Calculated properties

According to DFT-PBEsol, Pt3Ti2 (space group Immm, No. 71) has a cell volume of 150.2 Å³ and a number of formula units Z of 2.
According to r2SCAN+rVV10, Ca2NNa5 (space group R-3m, No. 166) has a volume of the conventional unit cell (hexagonal axes, 48 atoms) of 1494 Å³ and a volume per atom of 31.12 Å³.
According to DFT-r2SCAN, Ni4Si2Zr3 (space group P-62m, No. 189) has a conventional cell volume of 132.6 Å³ and a number of formula units Z of 1.
According to rSCAN, InZr3 (space group P6_3/mmc, No. 194) has a conventional cell volume (Z = 2) of 179.1 Å³.
According to MACE-MPA-0+D3(BJ) (machine-learned potential), Cs3MnO4 (space group I-42m, No. 121) has a volume of the unit cell (Z = 2) of 376.5 Å³ and a volume per atom of 23.53 Å³.
At the DFT-r2SCAN level, Nb3Pt4Si4W (space group Pm, No. 6) shows a conventional cell volume (12 atoms) of 180.7 Å³.
At the r2SCAN+rVV10 level, Cs3SbTe4 (space group I-43m, No. 217) shows a cell volume V (Z = 2) of 744.0 Å³.
At the r2SCAN+rVV10 level, CsGe2Ni3Si2 (space group R-3m, No. 166) shows a cell volume V (hexagonal axes) of 893.8 Å³ and a number of formula units Z of 6.
According to GFN1-xTB (tight binding), MoRu9 (space group P-6m2, No. 187) has a unit cell volume (Z = 1) of 145.3 Å³.
At the r2SCAN+rVV10 level, F16IrLi4O8Re3 (space group Pmm2, No. 25) shows a cell volume of 377.9 Å³, a number of atoms in the cell of 32 and a volume per atom of 11.81 Å³.
At the DFT-PBEsol level, AgCu (space group R-3m, No. 166) shows a cell volume (hexagonal axes, Z = 3) of 85.15 Å³ and a volume per atom of 14.19 Å³.
At the RPBE level, LiYHfZrO6 (space group I-4) shows a cell volume V of 265.7 Å³ and a number of atoms in the cell of 20.
At the DFT-PBE level, Dion–Jacobson layered perovskite Ba2CsO10Ta3 shows a unit cell volume of 257.0 Å³, a number of atoms in the cell of 16 and a volume per atom of 16.06 Å³.
At the DFT-PBE level, CoNi3Si8 (space group Cmmm) shows a cell volume V of 316.2 Å³ and a number of formula units Z of 2.
According to PBE+D3(BJ), MoSbF (space group P-6m2) has a unit cell volume of 108.7 Å³ and a number of formula units Z of 2.
According to DFT-r2SCAN, BeMnSe2 (space group P-4m2, No. 115) has a unit-cell volume (4 atoms) of 84.64 Å³.
According to DFT-r2SCAN, cubic double perovskite Ba2BiO6Ta has a cell volume (Z = 4) of 638.1 Å³ and a volume per atom of 15.95 Å³.
At the PBE+U level, Cr2Mg2O9Zr2 (space group P-3c1, No. 165) shows a conventional cell volume of 339.0 Å³ and a number of atoms in the cell of 30.
According to DFT (LDA), KLiTlBi (space group R3m) has a unit cell volume (hexagonal axes, Z = 3) of 365.8 Å³ and a volume per atom of 30.48 Å³.
According to DFT-r2SCAN, B3Nb4Rh3 (space group Pm-3m, No. 221) has a unit cell volume of 278.0 Å³ and a number of formula units Z of 2.
According to RPBE, B4Cr3 (space group Immm, No. 71) has a conventional cell volume (Z = 2) of 113.7 Å³ and a volume per atom of 8.120 Å³.
According to DFT-r2SCAN, SrPdAs (space group P-6m2) has a cell volume of 71.31 Å³ and a number of atoms in the cell of 3.
At the DFT-r2SCAN level, F6Na2W (space group I4/mmm, No. 139) shows a unit cell volume of 254.2 Å³ and a number of formula units Z of 2.
At the r2SCAN+rVV10 level, HfSe6SnW (space group P1, No. 1) shows a unit cell volume (Z = 8) of 1787 Å³.
At the DFT (LDA) level, chalcopyrite magnesium silicon arsenide shows a cell volume of 371.1 Å³ and a number of formula units Z of 4.
According to DFT-PBEsol, BaHf2O6Sr (space group Imm2, No. 44) has a cell volume V of 278.9 Å³ and a number of formula units Z of 2.
According to r2SCAN+rVV10, SrCaHf2O6 (space group P42/nmc) has a cell volume V of 524.4 Å³ and a number of formula units Z of 4.
According to DFT-PBEsol, Al2As3B2Sb (space group Cm, No. 8) has a cell volume of 304.7 Å³ and a number of formula units Z of 2.
At the WC level, InBiS2 (space group R-3m) shows a unit cell volume (hexagonal axes) of 309.8 Å³ and a number of formula units Z of 3.
At the DFT-r2SCAN level, AlCu2InS3Se (space group P1, No. 1) shows a unit cell volume (8 atoms) of 164.2 Å³.
According to r2SCAN+D3(BJ), WSCl4 (tungsten thiotetrachloride) (space group P-1, No. 2) has a unit cell volume of 311.3 Å³ and a number of formula units Z of 2.
According to vdW-DF, AgCl6GeK (space group F-43m, No. 216) has a unit cell volume (36 atoms) of 928.6 Å³ and a volume per atom of 25.79 Å³.